DFT-LDA run on CsRbSnF6 in P3m1 finished: volume of the conventional unit cell = 142.6 Å³, number of atoms in the cell = 9, volume per atom = 15.85 Å³
r2SCAN meta-GGA run on N8NbZr6 in #212 finished: volume of the conventional unit cell (Z = 4) = 743.4 Å³, volume per atom = 12.39 Å³
r2SCAN+rVV10 run on BiSe6Si2 in #2 finished: volume of the conventional unit cell = 1018 Å³, number of formula units Z = 4
PET-MAD-S 1.6 (machine-learned potential) run on Cd2SSe in #166 finished: volume of the conventional unit cell (hexagonal axes) = 258.3 Å³, number of formula units Z = 3
r2SCAN+rVV10 run on I3RbV in #194 finished: volume of the conventional unit cell = 369.3 Å³, number of formula units Z = 2, volume per atom = 36.93 Å³
DFT (PBE) run on B4Nb2TaW in #160 finished: volume of the conventional unit cell (hexagonal axes, 24 atoms) = 286.1 Å³
r2SCAN meta-GGA run on HfZr3C2 in Pmn21 finished: volume of the conventional unit cell (12 atoms) = 204.0 Å³
r2SCAN meta-GGA run on ordered Cd0.5Hg0.5Te in #115 finished: volume of the conventional unit cell (4 atoms) = 141.5 Å³
DFT (PBEsol) run on chalcopyrite CuGaS2 in I-42d finished: volume of the conventional unit cell = 291.6 Å³, number of atoms in the cell = 16
DFT (PBE) run on NbRu4TaTi2 in #123 finished: volume of the conventional unit cell = 122.5 Å³, number of formula units Z = 1
r2SCAN meta-GGA run on O7Sc5 in #12 finished: volume of the conventional unit cell (24 atoms) = 294.7 Å³
r2SCAN meta-GGA run on BGaO5Si in #62 finished: volume of the conventional unit cell (32 atoms) = 302.4 Å³